Computed values

## orthorhombic In2VO5(001) in Cmcm, 15.4 Å slab
HSE06 results
calculated Eg: 2.06 eV

## monoclinic PbNiSi2O6 in C2/c
r2SCAN+U results
calculated Eg: 3.85 eV